DFT results

Formula  Space group  Case  Functional  Result
Y/InAlAs2(001) Schottky contact  -  -  DFT-r2SCAN  interfacial energy γ -2.77 J/m^2
trigonal strontium arsenide (Sr3As2)  P-3m1  -  r2SCAN+D4  calculated band gap 0.85 eV
tetragonal Pd14VSc  P4/mmm  -  DFT-r2SCAN  net magnetic moment μ 0.08 μB/atom
hexagonal SnCuHf  P63mc  uniaxial strain ∥ [1-100]: +1%  MACE-MPA-0 (machine-learned potential)  volume 18.7 Å^3/atom
orthorhombic CuNa2H3  Cmce  samarium atom occupying a sodium lattice site, 8f position, fractional coordinates 0, 0.05, 0.15, with the compound's decomposition products as reservoirs  r2SCAN with HSE06 band edges  defect formation energy at mid-gap 2.17 eV
cubic thallium tantalum selenide (Tl3TaSe4)  I-43m  hole transport  r2SCAN + spin-orbit coupling  600 K Seebeck coefficient when doped to 1e+18 carriers per cubic centimeter 738 μV/K; 600 K Seebeck coefficient when doped to 1e+19 carriers per cubic centimeter 539 μV/K; 600 K Seebeck coefficient when doped to 1e+20 carriers per cubic centimeter 342 μV/K; 600 K Seebeck coefficient when doped to 1e+21 carriers per cubic centimeter 152 μV/K
monoclinic PdBiO3  P21/m  -  DFT-r2SCAN  incompressibility K 130 GPa
monoclinic Sn2SrCs2Se4  C2/m  -  PET-MAD-S 1.6 (machine-learned potential)  volume 35.5 Å^3/atom